DFT (r2SCAN) gives dicalcium lead tetraoxide (Ca2PbO4) in #55 an isochoric heat capacity (50 K) of 20.3 J/(mol K), an isochoric heat capacity (100 K) of 60.9 J/(mol K), an isochoric heat capacity (200 K) of 119.0 J/(mol K), an isochoric heat capacity (298 K) of 144.2 J/(mol K), an isochoric heat capacity (600 K) of 165.9 J/(mol K) and an isochoric heat capacity (1000 K) of 171.5 J/(mol K). r2SCAN+rVV10 predicts that Rb₄SiTe₄ in #137 has an isochoric heat capacity (50 K) of 141.3 J/(mol K), an isochoric heat capacity (100 K) of 185.4 J/(mol K), an isochoric heat capacity (200 K) of 209.7 J/(mol K), an isochoric heat capacity (298 K) of 216.9 J/(mol K), an isochoric heat capacity (600 K) of 222.3 J/(mol K) and an isochoric heat capacity (1000 K) of 224.1 J/(mol K). PBEsol+DMFT predicts that Cs2NiRhS4 in P2/c (-2% uniaxial strain along [010]) has an electronic heat capacity coefficient γ of 30.688 mJ/(mol K²). r2SCAN+rVV10 predicts that amorphous Ge37Sb14Te49 (remark: a learned potential made the glass) has a vibrational entropy at 300 K of 5.57 k_B per atom and a zero-point energy of 20.4 meV/atom.